Calculated properties

GaCuC₄P₃N (space group R3m) | DFT (PBEsol) (remark: doubtful: it relaxed to a cell whose proportions differ from the given one's by over 8%) | direction-averaged optical dielectric constant 3.926 | isotropically averaged refractive index n(λ → ∞) 1.981 | double refraction (n_e − n_o) -0.241